- KO3At (space group R3c): LDA (remark: doubtful) unit cell volume (hexagonal axes, 30 atoms) 470.0 Å³
- LiLaBi2 (space group P4/nmm): r2SCAN unit-cell volume (Z = 2) 230.3 Å³